Q: What does r²SCAN give for SrLiBO<sub>3</sub> (space group #14) (calculated at 600 K)?
A: The lattice thermal conductivity is 1.8 W/(m K), the isotopically pure lattice thermal conductivity is 1.8 W/(m K), the lattice thermal conductivity in 100 nm grains is 1.6 W/(m K), the lattice thermal diffusivity is 0.59 mm²/s, the isochoric heat capacity is 3.08 MJ/(m³ K) and the heat capacity weighted anharmonic linewidth percent of frequency is 7.5.

Q: What does r2SCAN+rVV10 give for InCuTeS (space group #24)?
A: The shear modulus is 23.0 GPa, the Young's modulus is 61.4 GPa, the Poisson ratio is 0.34, the density is 5.58 g/cm³, the hydrostatic bulk modulus is 62.1 GPa and the universal anisotropy index is 0.90.

Task: estimate the r2SCAN with HSE06 band edges result for a Sb monovacancy (VSb) in PtFeTi<sub>2</sub>Sb<sub>2</sub> (space group #122) (in the growth limit that most favours this defect).
Answer: formation energy with Fermi level at valence band top (charge +2) 3.28 eV, formation energy with Fermi level at valence band top (charge 0) 4.31 eV, formation energy with Fermi level at valence band top (charge -1) 5.00 eV, formation energy with Fermi level at valence band top (charge -2) 5.79 eV and formation energy with Fermi level at valence band top (charge -3) 6.82 eV

Q: What does r2SCAN+rVV10 with HSE06 band edges give for a hexagonal MoS<sub>2</sub>(0001)/hexagonal Na<sub>3</sub>As(0001) stack?
A: The valence offset (film less substrate) is -0.77 eV and the conduction offset (film less substrate) is -0.04 eV.